According to r2SCAN+rVV10, ZrPb [Fm-3m, #225] has a formation energy per atom of -0.2 eV atom⁻¹.
At the HSE06 level, Tl2SeCl6 [Fm-3m, #225] shows a calculated band gap E_g of 3.0 eV.
According to r2SCAN, CaPd2Zn2 [I4/mmm] has a width of the hyperbolic energy window of 0.00 eV, a chroma C* of 12, a CIELAB L* of 85, an a* (redness/greenness) of 3, a colour coordinate b* of 12 and a lowest of the three principal plasma energies of 4.36 eV.
According to r2SCAN, without spin-orbit coupling, InBr [P213, #198] has an average electron effective mass of 0.75 m_e.